DFT results

Crystal & Symmetry & System & Functional & Remark & Result \\
\hline
Ti$_{3}$Ni$_{2}$Cu$_{3}$ & P-62m, hexagonal & - & r2SCAN meta-GGA & - & first-neighbor distance r(Ti–Ni) 2.45 angstrom; first-neighbor distance r(Ni–Cu) 2.55 angstrom \\
Ce$_{2}$TaWN$_{6}$ & P2$_{1}$/c, monoclinic & - & r2SCAN meta-GGA & - & DOS at the Fermi level (SOC included) 0.56 per eV per atom \\
Sc2RuAl3 & P63/mmc & neutral Ru vacancy, Ru-rich & r2SCAN meta-GGA & - & formation energy E$_{f}$ 3.23 eV \\
(1 1 2)-oriented AgAlGeO$_{4}$ surface & I-4, tetragonal & a half-occupied layer of O termination above AgAlGe, from the bulk band edges & HSE06 hybrid DFT & - & surface electron affinity (EA) 3.83 eV \\
amorphous Nb2Sr2O7 on Si & - & - & r2SCAN with hybrid band edges & a learned potential made the glass; this method failed its lab check & conduction band offset (CBO, Nb$_{2}$Sr$_{2}$O$_{7}$ relative to Si) 0.936 eV; valence band offset (VBO, barrier for holes) 3.854 eV \\
YCdInS$_{4}$ & Imma, orthorhombic & - & r2SCAN meta-GGA & - & electric field gradient (EFG) V$_{zz}$ at yttrium nuclei 2.31 ×10²¹ V/m²; (V$_{xx}$ − V$_{yy}$)/V$_{zz}$ at the Y site 0.40; electric field gradient (EFG) V$_{zz}$ at cadmium nuclei -0.176 ×10²¹ V/m²; (V$_{xx}$ − V$_{yy}$)/V$_{zz}$ at the Cd site 0.82; electric field gradient (EFG) V$_{zz}$ at indium nuclei -1.49 ×10²¹ V/m²; (V$_{xx}$ − V$_{yy}$)/V$_{zz}$ at the In site 0.32 \\
Cd$_{2}$ZnTe$_{2}$Se & Cmc2$_{1}$, orthorhombic & small hole polaron & r2SCAN+rVV10 & no self-trapped carrier was found & self-trapping energy 0.00 eV \\
BZBP & Pmn2$_{1}$, orthorhombic & - & r2SCAN meta-GGA & - & average partial charge on barium by Bader partitioning 1.67 e; average partial charge on zinc by Bader partitioning 1.37 e; average partial charge on boron by Bader partitioning 2.42 e; average partial charge on phosphorus by Bader partitioning 3.85 e; average partial charge on oxygen by Bader partitioning -1.60 e \\
PtCr$_{2}$O$_{8}$ & C2/m, monoclinic & - & r2SCAN with spin–orbit coupling & The undoped crystal's own electrons and holes change the coefficient by 10 μV/K or more up to 10¹⁹ per cm³ at 900 K, and the second set's often at heavier doping and lower temperature too. Those values, of which some even have their sign reversed, hang on the gap, and on giving electrons and holes the same relaxation time. r2SCAN usually makes a gap too narrow. HSE06 gives these bands a gap of 2.12 eV & largest principal value of the undoped σ/τ tensor at 600 K 0.0019 ×10¹⁸ per Ω m s; largest principal value of the undoped σ/τ tensor at 900 K 0.076 ×10¹⁸ per Ω m s; second-largest principal value of intrinsic σ/τ at 600 K 0.00072 ×10¹⁸ per Ω m s; second-largest principal value of intrinsic σ/τ at 900 K 0.027 ×10¹⁸ per Ω m s; undoped electrical conductivity over relaxation time along the third principal axis at 600 K 0.00034 ×10¹⁸ per Ω m s; undoped electrical conductivity over relaxation time along the third principal axis at 900 K 0.011 ×10¹⁸ per Ω m s \\
Al$_{3}$Ni$_{2}$ & Immm, orthorhombic & +2% biaxial strain in the (100) plane & r2SCAN meta-GGA & - & minimum optical phonon frequency ω$_{min}$ at the Γ point (imaginary modes negative) 81.30 cm⁻¹ \\
β-krypton difluoride & - & at 1.5 GPa & BEEF-vdW & - & minimum optical phonon frequency ω$_{min}$ at the Γ point (imaginary modes negative) 36.84 cm⁻¹ \\
ZnAuF5 & P-1 & - & r2SCAN meta-GGA & - & c$_{V}$(298 K) 0.412 J g⁻¹ K⁻¹ \\
Hf$_{2}$NbTe$_{6}$ & P-31m, trigonal & - & SCAN & doubtful: it includes the strain energy of another functional's geometry & energy relative to the composition-weighted average of HfTe$_{2}$ and NbTe$_{2}$ in their P-3m1 forms 36.64 meV per atom \\
ordered Ga$_{0.5}$Al$_{0.5}$P & P-4m2, tetragonal & native Al interstitial & r2SCAN with HSE06 band edges & further charges may be stable & unpaired-electron count n$_{unp}$ at a net charge of +3 0.00; unpaired-electron count n$_{unp}$ at a net charge of +2 1; unpaired-electron count n$_{unp}$ at a net charge of +1 0.00 \\
Mg$_{2}$Sb$_{2}$SeS$_{3}$I$_{2}$ & Cm, monoclinic & - & vdW-DF & - & energy relative to the composition-weighted average of MgSbSe$_{2}$I and MgSbS$_{2}$I in their C2/m forms 1.171 meV per atom \\
SnGe$_{5}$Se$_{5}$Te & P3m1, trigonal & - & PET-OMAD-S (machine-learned potential) & - & minimum optical phonon frequency ω$_{min}$ at the Γ point (imaginary modes negative) 33.49 cm⁻¹ \\